Calculations on In$_2$NP (No. 160) with PBEsol yield a lowest ω$_{opt}$(Γ) (< 0 if imaginary) of 60.04 1/cm, a linear CTE α$_{avg}$ (300 K) of 5.308 ×10⁻⁶ K⁻¹, a linear thermal expansion coefficient perpendicular to the c axis at 300 K of 5.962 ×10⁻⁶ K⁻¹, a linear thermal expansion coefficient parallel to the c axis at 300 K of 4.002 ×10⁻⁶ K⁻¹, a macroscopic Grüneisen parameter at 300 K of 0.765 and a constant-pressure heat capacity at 300 K of 87.16 J/(mol K).